Calculated properties

tetragonal Au1 Ga1 Ti2 in I4/mmm
functional: PET-OMat, harmonic, at constant volume, on a structure that the potential relaxed and DFT didn't
harmonic heat capacity at 298 K by a learned potential: 94.8 J/(mol K)

Ti2Ni-type Mg2Pd
functional: r²SCAN
isochoric heat capacity CV at T = 50 K: 19.8 J/(mol K)
isochoric heat capacity CV at T = 100 K: 44.7 J/(mol K)
isochoric heat capacity CV at T = 200 K: 64.2 J/(mol K)
isochoric heat capacity CV at T = 298 K: 69.6 J/(mol K)
isochoric heat capacity CV at T = 600 K: 73.5 J/(mol K)
isochoric heat capacity CV at T = 1000 K: 74.4 J/(mol K)

L12 Ni3Ga
functional: r2SCAN+DMFT at 600 K with a fixed double counting
spectral weight on magnetic ions normalised to the total at the poorer edge of the DMFT energy gap, assigned 0 if there is no gap or a broad band sets it: 0.00 %
electronic heat capacity coefficient by DMFT: 19.80 mJ/(mol K²)
expt.: Sommerfeld coefficient = 24 mJ/(mol K²) (Cu3Au type)

amorphous Al24Si16O43.8N16.2
functional: r2SCAN+rVV10
remark: a learned potential made the glass
S_vib at room temperature: 1.50 k_B per atom
energy of zero-point motion: 98.6 meV/atom

orthorhombic N1 Zn1 Zr2 in Cmcm
functional: r²SCAN
hull distance: 27 meV/atom
cohesive energy Ec: 5.56 eV per atom
D(EF): 0.48 per eV per atom
γ_band: 4.52 mJ/(mol K²)
volumetric mass density: 6.97 g/cc

orthorhombic In1 Pd4 in Imma
functional: PBEsol+DMFT
Sommerfeld coefficient γ: 6.305 mJ/(mol K²)

orthorhombic B6 C3 Nb7 in Cmmm
functional: r²SCAN
isochoric heat capacity CV at T = 50 K: 22 J/(mol K)
isochoric heat capacity CV at T = 100 K: 93 J/(mol K)
isochoric heat capacity CV at T = 200 K: 205 J/(mol K)
isochoric heat capacity CV at T = 298 K: 277 J/(mol K)
isochoric heat capacity CV at T = 600 K: 360 J/(mol K)
isochoric heat capacity CV at T = 1000 K: 384 J/(mol K)

orthorhombic Bi1 Ni1 in Cmcm, (100)-oriented surface, 3.7 Å thick layer
functional: PBEsol+DMFT
Sommerfeld coefficient γ: 6.986 mJ/(mol K²)

orthorhombic Al5 Ga1 Zr2 in Pbam
functional: r²SCAN
hull distance: 37 meV/atom
cohesive energy Ec: 4.52 eV per atom
D(EF): 0.44 per eV per atom
γ_band: 8.24 mJ/(mol K²)
volumetric mass density: 4.73 g/cc

hexagonal In5 Ni1 Y3 in P-62m
functional: PBEsol+DMFT
Sommerfeld coefficient γ: 7.938 mJ/(mol K²)

rhombohedral Al4 Co3 in R-3m
functional: PBEsol+DMFT
remark: doubtful: the k-mesh, or the interpolation on it, may be too coarse
Sommerfeld coefficient γ: 18.683 mJ/(mol K²)

orthorhombic Hf1 Sb4 Sc2 Ti4 Zr1 in Amm2
functional: PBEsol+DMFT
Sommerfeld coefficient γ: 24.86 mJ/(mol K²)

γ-Li2BeSiO4
functional: r²SCAN
isochoric heat capacity CV at T = 50 K: 5.6 J/(mol K)
isochoric heat capacity CV at T = 100 K: 29.6 J/(mol K)
isochoric heat capacity CV at T = 200 K: 84.0 J/(mol K)
isochoric heat capacity CV at T = 298 K: 122.4 J/(mol K)
isochoric heat capacity CV at T = 600 K: 172.0 J/(mol K)
isochoric heat capacity CV at T = 1000 K: 188.8 J/(mol K)

hexagonal Ga2 Pt3 Y1 in P6/mmm
functional: r²SCAN
hull distance: 60 meV/atom
cohesive energy Ec: 5.44 eV per atom
D(EF): 0.29 per eV per atom
γ_band: 4.14 mJ/(mol K²)
volumetric mass density: 12.83 g/cc
ΔHf (incl. SOC): -0.943 eV per atom

tetragonal Mo1 Nb1 Ti1 Zn1 in P4mm
functional: PBEsol+DMFT
Sommerfeld coefficient γ: 9.420 mJ/(mol K²)

tetragonal C1 N1 Nb1 Zr1 in P4/mmm
functional: r²SCAN
softest optical mode frequency at q = 0 (negative if unstable): 196.0 cm^-1
average linear thermal expansion coefficient at room temperature: 6.412 ppm/°C
in-plane (⊥ c) coefficient of linear thermal expansion at room temperature: 6.098 ppm/°C
linear expansion coefficient α∥c at room temperature: 7.040 ppm/°C
Grüneisen parameter at room temperature: 1.950
Cp at room temperature: 79.00 J/(mol K)

Zr3Co2Ge3 in Cmcm
functional: r²SCAN
hull distance: 26 meV/atom
cohesive energy Ec: 5.47 eV per atom
D(EF): 0.58 per eV per atom
γ_band: 10.88 mJ/(mol K²)
volumetric mass density: 7.71 g/cc

tetragonal Cr1 Mo14 Nb1 in P4/mmm
functional: r²SCAN
hull distance: 42 meV/atom
cohesive energy Ec: 5.53 eV per atom
D(EF): 0.47 per eV per atom
γ_band: 17.8 mJ/(mol K²)
volumetric mass density: 9.95 g/cc

CaBe2Ge2-type YIr2Si2
functional: r²SCAN
isochoric heat capacity CV at T = 50 K: 32.0 J/(mol K)
isochoric heat capacity CV at T = 100 K: 67.5 J/(mol K)
isochoric heat capacity CV at T = 200 K: 100.5 J/(mol K)
isochoric heat capacity CV at T = 298 K: 112.5 J/(mol K)
isochoric heat capacity CV at T = 600 K: 121.5 J/(mol K)
isochoric heat capacity CV at T = 1000 K: 123.5 J/(mol K)

hexagonal Ba1 Pd3 Zn2 in P6/mmm
functional: r²SCAN
hull distance: 0.0 meV/atom
cohesive energy Ec: 3.54 eV per atom
D(EF): 0.28 per eV per atom
γ_band: 3.96 mJ/(mol K²)
volumetric mass density: 8.58 g/cc

ZnFe2F6 in P42/mnm
functional: r2SCAN+U
vibrational entropy S_vib at T = 50 K: 14.4 J/(mol K)
vibrational entropy S_vib at T = 100 K: 57.6 J/(mol K)
vibrational entropy S_vib at T = 200 K: 149.4 J/(mol K)
vibrational entropy S_vib at T = 298 K: 222.3 J/(mol K)
vibrational entropy S_vib at T = 600 K: 366.3 J/(mol K)
vibrational entropy S_vib at T = 1000 K: 478.8 J/(mol K)

amorphous SiC1.5 (density 2.815 g/cm³)
functional: r2SCAN+rVV10
remark: a learned potential made the glass
S_vib at room temperature: 1.152 k_B per atom
energy of zero-point motion: 109 meV/atom

rhombohedral In12 Mg7 Sn1 in R-3
functional: r²SCAN
hull distance: 67 meV/atom
cohesive energy Ec: 2.26 eV per atom
D(EF): 0.42 per eV per atom
γ_band: 19.6 mJ/(mol K²)
volumetric mass density: 5.67 g/cc
ΔHf (incl. SOC): -0.057 eV per atom

monoclinic Fe2 Ge2 Mg2 N1 in C2/m, (010) in-plane biaxial strain of +1.5%
functional: PBEsol+DMFT
Sommerfeld coefficient γ: 14.798 mJ/(mol K²)